According to HSE06, Zr₃CuN (Cmcm) has a unit-cell volume of 330.5 Å³ and a number of atoms in the cell of 20. According to r²SCAN+D3(BJ), ICl (Cmcm) has a unit-cell volume (Z = 4) of 277.3 Å³. According to SevenNet-0 (machine-learned potential), Te₂MoO₉ (Cmmm) has a unit-cell volume of 362.6 Å³ and a number of formula units Z of 2. According to r²SCAN, NaLaTe₄ (P4/nbm) has a unit-cell volume (Z = 2) of 398.9 Å³ and a volume per atom of 33.24 Å³. At the LDA level, NaCl-type LiH shows a unit-cell volume of 59.84 Å³, a number of atoms in the cell of 8 and a volume per atom of 7.481 Å³. At the r²SCAN level, B₄As₃P (P6₃mc) shows a unit-cell volume (Z = 2) of 210.4 Å³ and a volume per atom of 13.15 Å³. According to r²SCAN+SOC, Sc₃Pd₂Al₃Ga (P-6) has a unit-cell volume of 159.1 Å³ and a number of atoms in the cell of 9. At the MACE-MPA-0 (machine-learned potential) level, Zr₂PtPd (Amm2) shows a unit-cell volume of 154.3 Å³, a number of formula units Z of 2 and a volume per atom of 19.29 Å³.